ruthenium vanadium telluride (RuVTe3) (P21/m) by r²SCAN+rVV10 -> volume of the conventional unit cell 252.6 Å³, number of atoms in the cell 10, volume per atom 25.26 Å³
LiMg2BTe4 (I-42m) by B3LYP -> volume of the conventional unit cell 477.4 Å³, number of atoms in the cell 16
YMnFeSi2 (F222) by PBEsol -> volume of the conventional unit cell (Z = 12) 889.3 Å³
Ti2SiN4 (Pmma) by r2SCAN -> volume of the conventional unit cell (14 atoms) 140.1 Å³, volume per atom 10.01 Å³
ScZrGe2 (Pmmn) by r2SCAN -> volume of the conventional unit cell (Z = 2) 151.4 Å³
wurtzite GaAs by PBEsol -> volume of the conventional unit cell 90.66 Å³, number of atoms in the cell 4
ordered Na0.5Li0.5CaAs0.5P0.5 (Pm) by r2SCAN -> volume of the conventional unit cell 301.7 Å³, number of atoms in the cell 12, volume per atom 25.14 Å³
tin germanide (SnGe) (Iba2) by r2SCAN -> volume of the conventional unit cell 421.4 Å³, number of formula units Z 8
Cu-Pt-Ni-Sn compound Cu3Pt3NiSn (Amm2) by PBEsol -> volume of the conventional unit cell 220.2 Å³, number of formula units Z 2
ThGeF8 (Cm) by r²SCAN+rVV10 -> volume of the conventional unit cell (40 atoms) 595.2 Å³
Mg11HgB18O39 (P3m1) by r2SCAN -> volume of the conventional unit cell (69 atoms) 634.8 Å³
KCrS2 (P-3m1) by PBEsol -> volume of the conventional unit cell (4 atoms) 79.19 Å³
iron germanide (Fe4Ge) (I4/m) by r2SCAN -> volume of the conventional unit cell (Z = 2) 121.6 Å³
SiSTe (R-3m) by r²SCAN+D3(BJ) -> volume of the conventional unit cell (hexagonal axes) 405.2 Å³, number of formula units Z 6
TlCuOsO5 (C2/c) by r²SCAN+U -> volume of the conventional unit cell (Z = 4) 437.8 Å³
Hf3Ge2 (P4/mbm) by r²SCAN0 -> volume of the conventional unit cell 186.9 Å³, number of formula units Z 2
rubidium potassium vanadium chloride (Rb2KVCl5) (P4/mmm) by PBEsol -> volume of the conventional unit cell (9 atoms) 256.3 Å³
magnesium hafnium oxide (Mg2Hf3O8) (P4332) by r2SCAN -> volume of the conventional unit cell 666.6 Å³, number of formula units Z 4
C20H11ClN2O3 (P-1) by r²SCAN+rVV10 -> volume of the conventional unit cell 740.0 Å³, number of atoms in the cell 74
NbAu3 (P4/nmm) by HISS -> volume of the conventional unit cell 141.0 Å³, number of atoms in the cell 8
Sr2CoO3Cl (P21/m) by r²SCAN+U -> volume of the conventional unit cell 219.7 Å³, number of atoms in the cell 14
lanthanum aluminum germanide (LaAl2Ge2) (P-3m1) by revTPSS -> volume of the conventional unit cell (Z = 1) 110.9 Å³, volume per atom 22.17 Å³
copper iron selenide (CuFe5Se6) (P-3m1) by PBEsol -> volume of the conventional unit cell (Z = 1) 176.5 Å³
antifluorite Li2O by PBEsol -> volume of the conventional unit cell 96.06 Å³, number of atoms in the cell 12
rubidium cadmium thorium sulfide (Rb2CdThS4) (P2/m) by r²SCAN+rVV10 -> volume of the conventional unit cell (Z = 1) 221.1 Å³
strontium calcium cadmium oxide (Sr3CaCd4O8) (Pm) by SevenNet-l3i5 (machine-learned potential) -> volume of the conventional unit cell 245.9 Å³, number of formula units Z 1, volume per atom 15.37 Å³
cesium tin iodide (CsSnI3) (Pnma) by HSE06 (remark: it relaxed far from the starting structure) -> volume of the conventional unit cell 960.4 Å³, number of formula units Z 4
Cs2Cd5S6 (Pm) by r2SCAN -> volume of the conventional unit cell (Z = 1) 375.6 Å³
nickel antimonide (Ni3Sb) (P63/mmc) by MACE-MPA-0 (machine-learned potential) -> volume of the conventional unit cell (8 atoms) 103.5 Å³, volume per atom 12.94 Å³
cesium cadmium nickel fluoride (Cs4CdNi3F12) (R-3m) by PBE -> volume of the conventional unit cell (hexagonal axes) 1053 Å³, number of atoms in the cell 60
Sn2CdZnO4 (Pm) by PBE -> volume of the conventional unit cell (8 atoms) 134.9 Å³
tantalum iron phosphide (Ta4FeP) (P4/mcc) by r2SCAN -> volume of the conventional unit cell 187.3 Å³, number of atoms in the cell 12, volume per atom 15.61 Å³